B$_{4}$Lu$_{2}$O$_{9}$ (space group P$\bar{1}$) was studied in r2SCAN+rVV10, where its theoretical density equals 6.76 g/cc, its signed distance to the hull of all other phases (positive above) equals 29 meV per atom and its E$_{coh}$ equals 7.12 eV per atom.
Within r2SCAN meta-GGA, FeGa$_{3}$Sc$_{8}$ (space group P6$_{3}$mc) (remark: metallic, and in good metals electrons carry most of the heat) is found to have a K/μ of 1.73, a P-wave velocity V$_{P}$ of 5.39 km/s, a shear wave velocity of 3.08 km/s, an average acoustic velocity of 3.43 km/s, a Debye temperature T$_{D}$ of 375 K and a minimum lattice contribution to the thermal conductivity of 0.87 W/(m K).
AgCl$_{6}$MnSc (space group P312) was studied in HSE06 hybrid DFT, where its maximum spin magnetic moment on a single atom equals 4.618 Bohr magnetons.
Ag$_{3}$Cd$_{6}$SrZn (space group Amm2) (P = 4 GPa) was studied in r2SCAN meta-GGA, where its V/N equals 21 A^3/atom.
BaFeH$_{6}$Na (space group F$\bar{4}$3m) was studied in r2SCAN meta-GGA, where its Ba 5p PDOS per atom integrated over occupied states equals 6.0, its mean energy of the filled barium 5p states measured from the valence band edge equals -12.34 eV, its Fe 3d PDOS per atom integrated over occupied states equals 6.9, its mean energy of the filled iron 3d states measured from the valence band edge equals -1.50 eV, its H 1s PDOS per atom integrated over occupied states equals 1.4 and its mean energy of the filled hydrogen 1s states measured from the valence band edge equals -3.03 eV.
GeO$_{8}$Zr$_{3}$ (space group I$\bar{4}$2m) was studied in r2SCAN, of the electrons alone, at long wavelengths, where its n$_{max}$ − n$_{min}$ equals 0.086 and its refractive index n equals 2.187.
Within r2SCAN meta-GGA, Al$_{3}$Ni$_{2}$Rh (space group P4/mmm) is found to have a B$_{0}$ of 189 GPa.
La$_{2}$Ni$_{2}$Sb (space group P4/mbm) was studied in r2SCAN meta-GGA, where its mean net atomic charge of La from Bader analysis equals 1.31 e, its mean net atomic charge of Ni from Bader analysis equals -0.78 e and its mean net atomic charge of Sb from Bader analysis equals -1.06 e.
Within DFT (PBEsol), YCu2Si2 (space group Fmmm) is found to have a Debye temperature Θ$_{D}$ from the average sound velocity of 488.1 K.
Within GW (G0W0@r2SCAN), CdMgTe$_{2}$ (space group Cm) is found to have a computed energy gap of 2.8 eV.
Within r2SCAN+rVV10, SiO$_{2}$(100) [I$\bar{4}$2d] on single-layer MoSe$_{2}$ (remark: an idealized interface; this method failed its lab check) is found to have a clamped-ion inverse interface capacitance of 1.7 m²/F and an excess equivalent oxide thickness Δt$_{eq}$ at fixed ionic positions of 0.6 Å.
Within PET-OMat-S (machine-learned potential), Co$_{2}$Fe$_{3}$ (space group C2/m) (remark: without LO-TO splitting) is found to have a top zone-centre optical mode of 286 cm^-1.
Within r2SCAN+rVV10, AuHoS$_{2}$ (space group R$\bar{3}$m) is found to have a theoretical density of 6.86 g/cc and a signed distance to the hull of all other phases (positive above) of 67 meV per atom.
Pt4Cu3Ga (space group P4/mmm) was studied in r2SCAN meta-GGA, where its computed energy gap equals 0.0 eV.
Au$_{2}$NSr$_{4}$ (space group I4/mmm) was studied in r2SCAN meta-GGA, where its shear modulus equals 18.6 GPa, its E equals 48.2 GPa, its Poisson's ratio equals 0.30, its theoretical density equals 6.11 g/cc, its bulk modulus under hydrostatic loading equals 39.9 GPa and its universal anisotropy index (5G_V/G$_{R}$ + K$_{V}$/K$_{R}$ − 6) equals 0.44.
Cl$_{6}$Na$_{2}$Pd (space group P2$_{1}$/c) was studied in r2SCAN meta-GGA, where its mean Bader basin volume V$_{Bader}$ of Na equals 9.8 Å³, its mean Bader basin volume V$_{Bader}$ of Pd equals 12.6 Å³ and its mean Bader basin volume V$_{Bader}$ of Cl equals 29.3 Å³.